Computed values

Within DFT (r2SCAN), tetragonal V$_3$B$_2$ [P4/mbm, no. 127] is found to have a shortest B–B distance of 1.79 angstrom and a minimum V–B interatomic distance of 2.26 angstrom.
cubic TaRuRhZn [F$\bar{4}$3m, no. 216] was studied in DFT (r2SCAN) (remark: metallic, and in good metals electrons carry most of the heat), where its bulk/shear modulus ratio equals 2.17, its longitudinal sound velocity equals 5.56 km s⁻¹, its transverse acoustic velocity equals 2.97 km s⁻¹, its v$_m$ equals 3.32 km s⁻¹, its Θ$_D$ equals 406 K and its minimum phonon thermal conductivity equals 1.1 W/m-K.
Within DFT-PBEsol, tetragonal TaW$_7$ [P4/mmm, no. 123] is found to have a lowest Γ-point phonon frequency excluding acoustic modes (imaginary reported as negative) of 130.1 cm^-1.
orthorhombic Ba$_2$Mg$_2$B$_2$TeO$_{10}$ [Cmce, no. 64] (at T = 600 K) was studied in DFT (r2SCAN), where its κ$_{lat}$ equals 1.7 W/m-K, its lattice thermal conductivity without isotope scattering equals 1.7 W/m-K, its phonon thermal conductivity for a grain size of 100 nm equals 1.6 W/m-K, its lattice thermal diffusivity equals 0.57 mm²/s, its constant-volume volumetric heat capacity ρc_v equals 2.98 MJ/(m³ K) and its heat-capacity-weighted mean anharmonic linewidth relative to frequency (%) equals 5.8.